Calculated properties

[r2SCAN+rVV10] triclinic C36H30Br2MnO2P2 (#1): manganese site moment = 3.99 μB
[r2SCAN+U] trigonal potassium strontium uranium bromide (KSrUBr6) (#163): uranium site moment = 2.79 μB
[r2SCAN+U] triclinic zinc indium vanadium oxide (ZnIn2VO6) (#1): vanadium site moment = 0.76 μB
[DFT (r2SCAN)] cubic intermetallic TiCrFeAl (#216): titanium site moment = -0.17 μB, chromium site moment = 2.94 μB
[r2SCAN+rVV10] monoclinic cesium cerium vanadium selenide (Cs2Ce2VSe6) (#12): cerium site moment = 0.37 μB, vanadium site moment = 2.21 μB
[DFT (r2SCAN)] monoclinic lithium iridium technetium oxide (Li4IrTcO6) (#5): iridium site moment = -0.04 μB, technetium site moment = 1.21 μB
[r2SCAN+rVV10] monoclinic rubidium rhodium neptunium sulfide (Rb2RhNp2S6) (#12): rhodium site moment = 0.09 μB, neptunium site moment = 3.25 μB
[r2SCAN+rVV10] CrV2Te6 (C2/m): chromium site moment = 2.98 μB, vanadium site moment = 1.53 μB
[DFT (r2SCAN)] hexagonal intermetallic V2Ir3Pt3 (#187): iridium site moment = -0.08 μB
[r2SCAN+U] CaFe2O2(PO4)2 (Fddd): iron site moment = 3.65 μB
[DFT (r2SCAN)] monoclinic intermetallic BaCa2Ga2 (#12): calcium site moment = 0.05 μB
[DFT (r2SCAN)] tetragonal yttrium protactinium sulfide (YPa4S5) (#87): protactinium site moment = 0.13 μB
[DFT (r2SCAN)] monoclinic cesium gadolinium beryllium fluoride (CsGdBeF6) (#11): gadolinium site moment = 6.88 μB
[DFT (r2SCAN)] orthorhombic intermetallic ZrMnNi (#74): zirconium site moment = -0.63 μB, manganese site moment = 3.26 μB, nickel site moment = 0.49 μB
[DFT (r2SCAN)] rhombohedral radium rhodium fluoride (RaRhF6) (#166): rhodium site moment = 0.58 μB
[r2SCAN+rVV10] monoclinic intermetallic Ba8RhCu2 (#12): rhodium site moment = 0.06 μB
[DFT (r2SCAN)] V3Mn4Co (P4/mmm): cobalt site moment = 1.71 μB
[r2SCAN+rVV10] triclinic lithium lead neptunium chloride (Li2PbNpCl8) (#2): neptunium site moment = 2.85 μB
[DFT (r2SCAN)] cubic intermetallic MnNiRuAl (#216): manganese site moment = 3.42 μB, nickel site moment = 0.62 μB, ruthenium site moment = 0.19 μB, aluminum site moment = -0.04 μB
[DFT (r2SCAN)] orthorhombic magnesium chromium nitride (MgCrN2) (#33): chromium site moment = 1.69 μB
[DFT (r2SCAN)] L12 Pt3Mn (#221): manganese site moment = 4.06 μB, platinum site moment = 0.19 μB [experimental value: ordered moment = 3.64 μB (Cu3Au type, for Mn), ordered moment = 0.26 μB (for Pt, atomically ordered)]
[r2SCAN+U+rVV10] trigonal cesium manganese rhodium chloride (CsMnRhCl6) (#149): manganese site moment = 4.49 μB
[r2SCAN+U] monoclinic calcium molybdenum fluoride (CaMoF5) (#15): molybdenum site moment = 1.71 μB
[DFT (r2SCAN)] triclinic rubidium silver titanium fluoride (RbAg2TiF8) (#2): silver site moment = 0.30 μB
[DFT (r2SCAN)] monoclinic sodium silver uranium sulfide (Na2Ag2US4) (#12): uranium site moment = 1.94 μB
[DFT (r2SCAN)] rhombohedral potassium ruthenium fluoride (K6RuF12) (#148): ruthenium site moment = 1.63 μB
[r2SCAN+U] rhombohedral cobalt palladium fluoride (CoPdF6) (#148): cobalt site moment = 2.64 μB
[r2SCAN+rVV10] rhombohedral intermetallic BaSrPdGa (#160): palladium site moment = 0.07 μB, gallium site moment = 0.06 μB
[DFT (r2SCAN)] Mn4Ni2GeSi (P-4m2): nickel site moment = 0.06 μB
[DFT (r2SCAN)] orthorhombic strontium magnesium uranium sulfide (Sr2MgUS5) (#36): uranium site moment = 1.90 μB
[DFT (r2SCAN)] tetragonal PuSF (#129): plutonium site moment = 4.57 μB, sulfur site moment = -0.07 μB
[DFT (r2SCAN)] tetragonal intermetallic ZrTiCu4 (#123): zirconium site moment = -0.15 μB, titanium site moment = 0.41 μB